Crystal & Symmetry & Case & Method & Remark & Result \\
\hline
hexagonal TiCoGe & P$\bar{6}$2m, no. 189 & (0001) in-plane biaxial strain of +2.4% & GGA-PBEsol & - & near-E$_F$ spin polarization 10.59 %; max. atomic spin moment m$_s$ 0.422 μ_B; energy difference ΔE with respect to the unstrained lattice 8.540 meV per atom; average in-plane normal stress (+ tensile, − compressive) 4.226 GPa \\
SrAg2GeS4 & I222 & - & HSE & - & heat of formation -0.9 eV atom⁻¹ \\
Mo3Ga on InGaP2(001) & - & - & r²SCAN & - & interfacial energy per unit area (γ$_{int}$) 0.71 J/m2 \\
α-yttrium sulfofluoride & - & - & the study of doping limits (r²SCAN, against HSE06's band edges) & - & n-type pinning energy below the CBM -1.28 eV; p-type doping limit relative to the valence band maximum 0.12 eV \\
hafnon (hafnium(IV) silicate) & - & titanium at the hafnium position paired with lanthanum at the hafnium position (TiHf–LaHf) & HSE & - & spin magnetic moment in the +2 charge state 3 μ_B; spin magnetic moment in the +1 charge state 2 μ_B; spin magnetic moment in the 0 charge state 1 μ_B; spin magnetic moment in the -1 charge state 0 μ_B; spin magnetic moment in the -2 charge state 1 μ_B; spin magnetic moment in the -3 charge state 2 μ_B \\
amorphous O$_{60}$Al$_{40}$ & - & carbon at the aluminum position (CAl), site average & HSE & this method missed its lab check; a learned potential made the glass; only 3 of 6 sites gave a value & vertical charge transition level above the VBM, charge -1 to 0 0.43 eV; vertical transition level (-1 → 0), depth below the conduction band minimum 4.99 eV \\
Sr2NbN3 & C2/c & start: r²SCAN & GW (G0W0@r²SCAN) & - & calculated VBM–CBM gap 3.5 eV \\
cubic MgHfNi$_4$ & F$\bar{4}$3m, no. 216 & (001) in-plane biaxial strain of -3.6%, no out-of-plane cell relaxation & HSE & - & density of states within about 0.2 eV of the Fermi energy 0.371 states/eV per atom \\